At the PBEsol+DMFT level, ReFe2Ni [P4/mmm, #123] (under 2.5 GPa) shows a largest lasting moment of a d shell in the paramagnet of 0.902 μB, a largest instantaneous moment of a d shell of 2.004 μB and a mass enhancement of the quasiparticles of 2.257.
At the PBEsol+DMFT level, a Bi-for-Se substitution (Bi_Se) (next to 3 In and 1 Mg) in MgMnIn4Se8 [R3m, #160] (1 out of 16) (remark: not the ground state) shows a largest lasting moment of a d shell in the paramagnet of 4.496 μB and a largest instantaneous moment of a d shell of 4.538 μB.
At the PBEsol+DMFT level, Nb2Si [I4/mcm, #140] shows a largest lasting moment of a d shell in the paramagnet of 0.084 μB, a largest instantaneous moment of a d shell of 1.735 μB and a mass enhancement of the quasiparticles of 1.105.
According to PBEsol+DMFT, Ti2MnFeNi2Al2 [P-4m2, #115] has a largest lasting moment of a d shell in the paramagnet of 0.476 μB, a largest instantaneous moment of a d shell of 1.791 μB and a mass enhancement of the quasiparticles of 1.489.
According to PBEsol+DMFT, hexagonal tricobalt nitride has a largest lasting moment of a d shell in the paramagnet of 0.509 μB, a largest instantaneous moment of a d shell of 1.553 μB and a mass enhancement of the quasiparticles of 2.046.
At the PBEsol+DMFT level, Pd7In [I4/mmm] shows a largest lasting moment of a d shell in the paramagnet of 0.086 μB, a largest instantaneous moment of a d shell of 0.705 μB and a mass enhancement of the quasiparticles of 1.156.
According to PBEsol+DMFT, MgMoN2 [R-3m] (on the lattice of MgTiN2) has a largest lasting moment of a d shell in the paramagnet of 0.169 μB, a largest instantaneous moment of a d shell of 1.717 μB and a mass enhancement of the quasiparticles of 1.173.
At the PBEsol+DMFT level, CaCo2O3 [Cmmm, #65] shows a largest lasting moment of a d shell in the paramagnet of 2.828 μB and a largest instantaneous moment of a d shell of 2.872 μB.
According to PBEsol+DMFT, Sc2CoGa [P4/mmm, #123] has a largest lasting moment of a d shell in the paramagnet of 0.452 μB, a largest instantaneous moment of a d shell of 1.493 μB and a mass enhancement of the quasiparticles of 1.585.
At the PBEsol+DMFT level, BaSrNiSbO6 [F-43m, #216] ((001) in-plane biaxial strain of -2%) shows a largest lasting moment of a d shell in the paramagnet of 0.709 μB, a largest instantaneous moment of a d shell of 1.367 μB and a mass enhancement of the quasiparticles of 2.770.
At the PBEsol+DMFT level, TiTa7 [P4/mmm, #123] shows a largest lasting moment of a d shell in the paramagnet of 0.289 μB, a largest instantaneous moment of a d shell of 1.630 μB and a mass enhancement of the quasiparticles of 1.052.
According to PBEsol+DMFT, MAX-phase Ti2GaN has a largest lasting moment of a d shell in the paramagnet of 0.087 μB, a largest instantaneous moment of a d shell of 1.547 μB and a mass enhancement of the quasiparticles of 1.169.
According to PBEsol+DMFT, BaCrMoO6 [Cm, #8] has a largest lasting moment of a d shell in the paramagnet of 1.834 μB and a largest instantaneous moment of a d shell of 2.258 μB.
According to PBEsol+DMFT, MoRu4Al3 [P4/mmm, #123] has a largest lasting moment of a d shell in the paramagnet of 0.079 μB, a largest instantaneous moment of a d shell of 1.699 μB and a mass enhancement of the quasiparticles of 1.123.
According to PBEsol+DMFT, MnCoNiMg [F-43m] has a largest lasting moment of a d shell in the paramagnet of 3.442 μB and a largest instantaneous moment of a d shell of 3.607 μB.
At the PBEsol+DMFT level, ScHfRuIn [P4mm, #99] shows a largest lasting moment of a d shell in the paramagnet of 0.049 μB, a largest instantaneous moment of a d shell of 1.470 μB and a mass enhancement of the quasiparticles of 1.035.